First-principles data

PBEsol gives LaRhGe (P4/nmm) a bulk modulus B_0 of 73 GPa.
r2SCAN+U+rVV10 gives YCrB2O6 (R-3, #148) a volume per atom of 10 Å^3/atom.
r2SCAN+rVV10 predicts that tetragonal zirconia-type HfO2(001) covered by Ag(001) (remark: this method failed a lab check: a work of adhesion's change between two substrates) has a reversible work per unit area to separate the interface into two free surfaces of 0.70 J/m2, an adhesion energy W_ad (capped at twice the metal's surface energy) of 0.70 J/m2 and an equilibrium wetting angle θ_eq of 117 deg.
HISS gives KIBr2 (P63/mmc, #194) a C13 of 8.17 GPa, a C33 of 22.29 GPa, a C44 of 0.43 GPa and a ν_VRH of 0.427.